{"compound": "Fe3RhPt12", "space_group": "P4/mmm", "method": "r2SCAN", "electronic density of states N(EF) with SO coupling [per eV per atom]": 0.93, "cohesive energy with SOC [eV per atom]": 5.26}
{"compound": "KSi2P3", "space_group": "C2/c", "method": "B3LYP", "lattice constant a [Å]": 10.302, "lattice parameter b [Å]": 10.302, "cell length c [Å]": 21.483, "beta [°]": 96.88}